First-principles data

[r2SCAN meta-GGA] Mn2RhIr [I4/mmm]: shear modulus μ = 125 GPa, E-modulus = 309 GPa, transverse contraction ratio = 0.24, mass density = 12.4 g/cm3, modulus of hydrostatic compression = 198 GPa, universal anisotropy = 0.83
[r2SCAN+rVV10 shifted to the HSE06 gap] C14H9CuNO5 [P21]: direct absorption edge (α = 1 μm⁻¹) = 3.86 eV, calculated absorption threshold measured from the band-gap energy = 0.03 eV, direct absorption edge (α = 10 μm⁻¹) = 4.49 eV, coefficient of direct absorption for 589 nm light = 0.00 per μm, theoretical maximum power conversion efficiency of a 0.5 μm thick solar cell from direct absorption = 0.1 %
[DFT (PBEsol)] chalcopyrite silver gallium diselenide, iridium incorporated on the silver sublattice (Ir_Ag), 1-in-8 replacement (remark: doubtful: the moment doesn't fit the electron count, so bands are partly filled on this k-mesh): total spin magnetic moment of the cell = 1.111 μB, maximum atom-resolved spin moment = 0.496 μB
[r2SCAN+rVV10] Ba2MnGaTe5 [Cmc21]: bulk modulus B = 29 GPa
[r2SCAN with HSE06 band edges] Ag2AlBS4 [I-4], beryllium incorporated on the boron sublattice (Be_B), defect formation energy minimized over growth conditions: defect formation energy at the valence band maximum (q = 0) = 1.12 eV, defect formation energy at the valence band maximum (q = -1) = 1.30 eV
[r2SCAN meta-GGA] W5B4C3 [P-6m2]: total magnetic moment per atom = 0.00 Bohr magnetons per atom
[r2SCAN with HSE06 band edges] crystalline ScZrC2 on amorphous ZrO2, interfacial oxygen 4.5 nm⁻² (remark: a learned potential made the glass; doubtful): hole Schottky barrier = 4.354 eV
[an optimally tuned hybrid with spin-orbit coupling] Sr2CuAsTe [P63/mmc]: calculated bandgap energy = 1.18 eV